Computed values

Crystal  Symmetry  System  Functional  Remark  Result
Pd5CoP  P4/mmm  -  r2SCAN + SOC  -  orbital moments (spins along c, Co) 0.090 μB; orbital moments (spins along a, Co) 0.077 μB
Pt9Fe2Mo  P4/mmm  -  r²SCAN  -  calculated band gap with spin-orbit coupling 0.00 eV
ε-Hf3N2  -  -  r2SCAN, harmonic  -  top of the phonon spectrum by r2SCAN 540 cm⁻¹; lowest phonon among the waves that double the cell (negative if imaginary) by r2SCAN 58 cm⁻¹; ratio of the lowest phonon gap's upper edge to its lower by r2SCAN (1 if there is no gap) 2.118
CdBeGe2P4  I-4  H_i defect  HSE06  -  transition level above valence band (+1/-1) 1.17 eV; transition level below conduction band (+1/-1) 0.55 eV
YSc3O6  P21/m  interstitial O, in the growth that favours it most  r2SCAN with HSE06 band edges  further charges may be stable  formation energy with Fermi level at valence band top (charge 0) 2.74 eV; formation energy with Fermi level at valence band top (charge -1) 5.33 eV; formation energy with Fermi level at valence band top (charge -2) 7.21 eV
Ca5Ge2P  I4/mcm  -  r²SCAN  -  bulk modulus 45 GPa
InSiAsO6  P42nm  -  HSE06  -  calculated band gap 3.2 eV
interface between amorphous Hf2Y2O7 and Ga2AsSb  -  -  r²SCAN  a learned potential made the glass; this method failed its lab check  insulator density 7.044 g/cm³; insulator's optical permittivity 3.930
GaAu4La  Cmcm  -  r²SCAN  -  permittivity at 633 nm (ε1) -11; permittivity at 633 nm (ε2) 15
Al4Ga3MgLi7O15  C2/m  -  r²SCAN  -  formation energy -2.6 eV/atom
2H-Au  -  -0.5% axial strain in the [11-20] direction  r²SCAN  -  lowest optical phonon at the zone centre (negative if imaginary) 32.91 cm⁻¹
ZnLi2Se2  P3m1  -  r2SCAN+rVV10  -  electron effective mass 0.18 m_e
ordered AgInSe0.5S1.5  C2  300 K  r2SCAN+rVV10  -  median free path (heat carriers) 3.3 nm; median speed (heat carriers) 1.2 km/s; median lifetime (heat carriers) 3.3 ps
Rh2La3  R-3  -  r²SCAN  -  magnetisation 0.017 T; spin polarisation at Fermi level 11 %
MnSe2O5  Pbcn  -  r2SCAN+U  -  rms displacement along one axis at 0 K (Mn) 0.046 Å; rms displacement along one axis at 0 K (Se) 0.041 Å; rms displacement along one axis at 0 K (O) 0.066 Å
CdMgBa  P-6m2  -  r²SCAN  -  formation energy -0.2 eV/atom